Crystal	Space group	Case	Functional	Remark	Result
Cd<sub>4</sub>Te<sub>3</sub>Se	No. 160	nitrogen dopant on a selenium site, at the allowed chemical potentials that minimize its formation energy	r2SCAN+rVV10 with HSE06 band edges	-	formation energy with Fermi level at valence band top (charge +1) 4.05 eV; formation energy with Fermi level at valence band top (charge 0) 3.57 eV; formation energy with Fermi level at valence band top (charge -1) 3.63 eV
Ga<sub>2</sub>Te<sub>3</sub>	No. 9	gallium self-interstitial, at the allowed chemical potentials that minimize its formation energy	r2SCAN+rVV10 with HSE06 band edges	-	formation energy with Fermi level in mid gap 1.83 eV
SrCaAgGa	No. 216	-	DFT-r2SCAN	-	permittivity at 633 nm (ε1) -0.70; permittivity at 633 nm (ε2) 9.0
MgSc<sub>2</sub>SnO<sub>6</sub>	No. 146	300 K	DFT-r2SCAN	-	lattice thermal conductivity 11 W/(m K); isotopically pure lattice thermal conductivity 11 W/(m K); lattice thermal conductivity in 100 nm grains 5.8 W/(m K); lattice thermal diffusivity 4.0 mm²/s; isochoric heat capacity 2.73 MJ/(m³ K); heat capacity weighted anharmonic linewidth percent of frequency 1.4
CoAlO<sub>3</sub>	No. 148	300 K	r2SCAN+U	-	cubic forces at classical thermal displacements percent of harmonic 11; four phonon percent of heat carrying phonons scattering 2; tunnelling percent of conductivity 1
wurtzite ZnS	P63mc	electrons	HSE06 + SOC	-	Seebeck coefficient at 600 K (doping 1e+18 per cm³) -380 μV/K; Seebeck coefficient at 600 K (doping 1e+20 per cm³) -61 μV/K
film of PrScO<sub>3</sub>(101) on CaS(100)	-	-	r2SCAN+rVV10 with HSE06 band edges	4f levels left out	valence offset (film less substrate) -1.97 eV; conduction offset (film less substrate) 0.70 eV
BaGa<sub>2</sub>GeTe<sub>5</sub>	No. 2	-	r2SCAN+rVV10	-	formation energy -0.71 eV/atom
CaMg<sub>2</sub>WN<sub>4</sub>	No. 31	-	DFT-r2SCAN	-	cohesive energy with spin-orbit coupling 5.17 eV/atom
Mn<sub>2</sub>GaPaO<sub>6</sub>	No. 146	-	DFT-r2SCAN	-	magnetic moment 0.00 μB/atom
ZrS<sub>2</sub>	No. 186	300 K	r2SCAN+rVV10	-	lattice thermal conductivity within one 100 nm grain (a) 8.2 W/(m K); lattice thermal conductivity within one 100 nm grain (b) 8.2 W/(m K); lattice thermal conductivity within one 100 nm grain (c) 1.3 W/(m K)
Cu<sub>2</sub>PtSn	No. 59	-	DFT-r2SCAN	-	resistivity times mean free path along worst axis 11.0 ×10⁻¹⁶ Ω m²
NbS<sub>2</sub>	No. 166	+4.5% uniaxial deformation along [1-100]	DFT (LDA)	-	density of states within about 0.2 eV of the Fermi level 0.654 states/eV per atom; mean Fermi velocity 4.117 10⁵ m/s
ScCr(BO<sub>3</sub>)<sub>2</sub>	No. 148	-	r2SCAN+U	-	energy above hull 2 meV/atom; density 3.81 g/cm³
ZnAlAsSe	R3m	-0.5% biaxial strain in the (0001) plane	DFT-PBEsol	-	energy relative to the unstrained cell 0.666 meV/atom; mean in-plane stress, positive in tension -0.733 GPa
NiPt<sub>5</sub>Co<sub>2</sub>	No. 139	-	EAM (force field)	-	transverse speed of sound in a polycrystal 2.007 km/s; elastic Debye temperature 283.8 K
PbAcPuO6	P-31c	-	r2SCAN+U	-	mean Bader charge (Pb) 1.48 e; mean Bader charge (Ac) 2.34 e; mean Bader charge (Pu) 2.72 e; mean Bader charge (O) -1.09 e
MgPt<sub>2</sub>In	No. 123	-	DFT-r2SCAN	-	elastic constant (C11) 222 GPa; elastic constant (C12) 116 GPa; elastic constant (C13) 125 GPa; elastic constant (C33) 229 GPa; elastic constant (C44) 73.5 GPa; elastic constant (C66) 92.1 GPa
ZnTiF<sub>6</sub>	No. 148	fluorine self-interstitial	r2SCAN with HSE06 band edges	-	emission width at 300 K (electron capture at charge 0) 1.02 eV
Sc<sub>2</sub>MgZr<sub>5</sub>	No. 38	-	DFT-r2SCAN	-	field gradient Vzz (Mg) 0.64 ×10²¹ V/m²; field gradient's asymmetry (Mg) 0.86; quadrupole coupling size (Mg) 3.08 MHz; highest NQR line (Mg) 0.834 MHz
Mg<sub>3</sub>N<sub>2</sub>	No. 194	-	DFT-r2SCAN	-	bulk over shear modulus 1.46; longitudinal sound speed 9.12 km/s; transverse sound speed 5.45 km/s; mean sound speed 6.03 km/s; Debye temperature 774 K; minimum lattice thermal conductivity 2.1 W/(m K)
FePSe	No. 31	-	HISS	doubtful: it relaxed to a cell whose proportions differ from the given one's by over 8%	computed band gap 0.23 eV
YScO3	Pnma	N on O's site, site 8d at 0.19 0.57 0.69	DFT-HSE06	further charges may be stable	transition level above valence band (0/-1) 2.10 eV; transition level below conduction band (0/-1) 4.23 eV
amorphous ZrO<sub>1.22</sub>N<sub>0.52</sub>/4H-SiC	-	-	dielectric-dependent PBE0	a learned potential made the glass	computed insulator gap 3.94 eV